Calculated properties

DFT (r2SCAN) gives MoTc (space group Pm-3m) a total spin moment per formula unit of 0.00 μB.